Calculated properties

Mo4W5V4 in #12 by DFT-r2SCAN -> bare plasma frequency ωpl 6.13 eV, Fermi-surface rms average of vF 6.84 ×10⁵ m/s, ρλ 9.52 ×10⁻¹⁶ Ω m², ħω_p,min 5.95 eV, ħω_p (max) 6.29 eV, resistivity × MFP along the best axis 8.96 ×10⁻¹⁶ Ω m²
In3AuAgPtY3 in #174 by DFT-r2SCAN -> bare plasma frequency ωpl 3.70 eV, Fermi-surface rms average of vF 5.78 ×10⁵ m/s, ρλ 21.5 ×10⁻¹⁶ Ω m², ħω_p,min 2.48 eV, ħω_p (max) 5.37 eV, resistivity × MFP along the best axis 10.9 ×10⁻¹⁶ Ω m²
HfGa in Cmcm by DFT-r2SCAN -> bare plasma frequency ωpl 4.43 eV, Fermi-surface rms average of vF 5.54 ×10⁵ m/s, ρλ 14.1 ×10⁻¹⁶ Ω m², ħω_p,min 3.19 eV, ħω_p (max) 5.90 eV, resistivity × MFP along the best axis 7.61 ×10⁻¹⁶ Ω m²
PtRhRe6 in #187 by DFT-r2SCAN -> bare plasma frequency ωpl 4.63 eV, Fermi-surface rms average of vF 4.82 ×10⁵ m/s, ρλ 12.2 ×10⁻¹⁶ Ω m², ħω_p,min 4.53 eV, ħω_p (max) 4.82 eV, resistivity × MFP along the best axis 11.4 ×10⁻¹⁶ Ω m²